Calculated properties

Li2VAlO4 in Pmmn by PET-OMat-S (machine-learned potential) → cell volume V (Z = 2) 162.8 Å³, volume per atom 10.17 Å³
GeSSe in P3m1 by r²SCAN+D3(BJ) → cell volume V (Z = 1) 63.80 Å³
tetragonal GaCuSe₂ in #84 by DFT-PBEsol → cell volume V (8 atoms) 208.8 Å³
monoclinic SnZnIn₂N₄ in #6 by MACE-MPA-0+D3(BJ) (machine-learned potential) → cell volume V 117.9 Å³, number of formula units Z 1